We ran r2SCAN+rVV10 on Ag4HfTe4 (space group I-42m) and found that its calculated rate of change of the minimum vertical gap with the natural logarithm of volume is -0.79 eV and its bulk modulus −V(∂P/∂V) is 43.2 GPa.
When 1T-PtS2 (space group P-3m1) is calculated with r2SCAN+rVV10, the calculated rate of change of the minimum vertical gap with the natural logarithm of volume is 3.38 eV and the bulk modulus −V(∂P/∂V) is 23.9 GPa.
We ran r2SCAN+U on FeAsO4 (space group P-1) and found that its calculated rate of change of the minimum vertical gap with the natural logarithm of volume is 0.21 eV, its volume dependence of the magnetic moment, ∂ln m/∂ln V is 0.00 and its bulk modulus −V(∂P/∂V) is 23.0 GPa.